Simulation summary

At the PBEsol+DMFT level, Ba2PtNiS6 (Fm-3m, No. 225) (at a pressure of 1 GPa) shows an electronic heat capacity coefficient γ of 27.66 mJ/(mol K²). According to PBEsol+DMFT, LaVN2 (P3121, No. 152) has an electronic heat capacity coefficient γ of 5.736 mJ/(mol K²). At the PBEsol+DMFT level, Ni9InSn2 (P4/mmm, No. 123) shows an electronic heat capacity coefficient γ of 45.55 mJ/(mol K²). At the PBEsol+DMFT level, Rh2CoNi (C2/m, No. 12) shows an electronic heat capacity coefficient γ of 52.44 mJ/(mol K²). According to PBEsol+DMFT, NbFeBC (P4/nmm, No. 129) (keeping the HfFeBC lattice) has an electronic heat capacity coefficient γ of 23.948 mJ/(mol K²). At the PBEsol+DMFT level, NbZrGe2As2 (P4mm, No. 99) shows an electronic heat capacity coefficient γ of 3.786 mJ/(mol K²). According to PBEsol+DMFT, TiMnPdCd (Pmmm, No. 47) ((010)-plane biaxial strain: -0.75%) has an electronic heat capacity coefficient γ of 45.12 mJ/(mol K²). According to PBEsol+DMFT, Co2CuIn2 (I4/mmm, No. 139) has an electronic heat capacity coefficient γ of 89.55 mJ/(mol K²). According to PBEsol+DMFT, Hf3NiO (Cmcm, No. 63) has an electronic heat capacity coefficient γ of 9.130 mJ/(mol K²). According to PBEsol+DMFT, Pt5NiZn4 (P4/mmm, No. 123) has an electronic heat capacity coefficient γ of 18.66 mJ/(mol K²). At the PBEsol+DMFT level, MoSi2 (P4/mmm, No. 123) shows an electronic heat capacity coefficient γ of 4.491 mJ/(mol K²). In experiments on MoSi2 (I4/mmm), the Sommerfeld coefficient is 0.57 mJ/(mol K²) (low-temperature specific heat). According to PBEsol+DMFT, a sheet of VSe2 (P63/mmc) (1 layer) has an electronic heat capacity coefficient γ of 16.194 mJ/(mol K²).